{"formula": "VPd2Te3", "sg": "No. 11", "xc": "r2SCAN+rVV10", "electrons per atom (filled shells, Te 5p)": 4.2, "band centre from the Fermi level (filled shells, Te 5p) [eV]": -3.23}
{"formula": "AlAsS3", "sg": "No. 12", "xc": "r2SCAN+rVV10", "electrons per atom (filled shells, Al 3p)": 1.7, "electrons per atom (filled shells, As 4s)": 1.8, "band centre from the valence band top (filled shells, As 4s) [eV]": -10.62, "electrons per atom (filled shells, As 4p)": 2.8, "electrons per atom (filled shells, S 3p)": 4.5, "band centre from the valence band top (filled shells, S 3p) [eV]": -2.65}
{"formula": "Zr3Ba8Sb4O24", "sg": "No. 139", "xc": "r2SCAN meta-GGA", "electrons per atom (filled shells, Ba 5p)": 5.9, "band centre from the valence band top (filled shells, Ba 5p) [eV]": -10.36, "electrons per atom (filled shells, Zr 4d)": 1.9, "band centre from the valence band top (filled shells, Zr 4d) [eV]": -3.08, "electrons per atom (filled shells, Sb 5s)": 0.7, "band centre from the valence band top (filled shells, Sb 5s) [eV]": -7.47}
{"formula": "Rh2MoV3", "sg": "No. 65", "xc": "r2SCAN meta-GGA", "electrons per atom (filled shells, V 3d)": 3.8, "band centre from the Fermi level (filled shells, V 3d) [eV]": -2.19, "electrons per atom (filled shells, Mo 4d)": 5.4, "band centre from the Fermi level (filled shells, Mo 4d) [eV]": -2.55, "electrons per atom (filled shells, Rh 4d)": 8.3, "band centre from the Fermi level (filled shells, Rh 4d) [eV]": -3.51}